DFT results

NaBVO$_{4}$ (I-4, #82) was studied in LDA+U, where its maximum atom-resolved spin moment equals 0.963 μB.